DFT results

Y3Ca3N5 in P-1, #2
functional: r2SCAN
effective mass of electrons: 0.36 m₀

K2Ni(SO4)2·6H2O in P21/c
functional: r2SCAN+U
m(Ni): 1.73 Bohr magnetons

Al4N2PAs in P3m1, (11-20) surface, 3.5 Å film
functional: PBEsol
calculated E_gap: 2.48 eV

Mn3Ni3Li4Te2O16 in Cm, #8
functional: r2SCAN+U
E above hull: 11 meV per atom
crystallographic density Dx: 5.11 g/cc
spin-orbit-corrected formation energy per atom: -1.726 eV atom⁻¹